With HSE06, we obtain for Ti3Ir2PdGaAl2 [Amm2] a unit cell volume (18 atoms) of 271.8 Å³.
With MACE-MPA-0 (machine-learned potential), we obtain for TaAu3 [Fm-3m] a unit cell volume of 281.4 Å³, a number of atoms in the cell of 16 and a volume per atom of 17.59 Å³.
With r2SCAN, we obtain for LaScAg [P4/nmm, No. 129] a unit cell volume of 163.3 Å³, a number of formula units Z of 2 and a volume per atom of 27.21 Å³.
Calculations on AgMnF3 [R-3] with PBE+U yield a unit cell volume (hexagonal axes, Z = 6) of 465.6 Å³.
Calculations on GeBiSbS₄ [I4̄m2, No. 119] with PBE yield a unit cell volume of 342.5 Å³ and a number of formula units Z of 2.
Calculations on GaB3NP3 [Pm] with r2SCAN yield a unit cell volume (8 atoms) of 95.77 Å³.
Calculations on MgNi₆Al₈ [R3̄, No. 148] with r2SCAN yield a unit cell volume (hexagonal axes, 45 atoms) of 621.0 Å³ and a volume per atom of 13.80 Å³.
With PET-MAD-S 1.6 (machine-learned potential), we obtain for B7P2As3Sb2 [R3m] a unit cell volume (hexagonal axes, Z = 3) of 601.1 Å³.
With PBEsol, we obtain for Al4AsSb3 [I-42m] a unit cell volume of 441.5 Å³ and a number of formula units Z of 2.
Calculations on Zr₃WO₈ [P4̄m2, No. 115] with LDA yield a unit cell volume (Z = 1) of 124.7 Å³.
With HSE06, we obtain for MgPbSn₂Se₄ [P2/m, No. 10] a unit cell volume (8 atoms) of 210.5 Å³ and a volume per atom of 26.31 Å³.
With HSE06, we obtain for germanium oxide [P2₁/c, No. 14] a unit cell volume of 382.7 Å³ and a number of atoms in the cell of 24.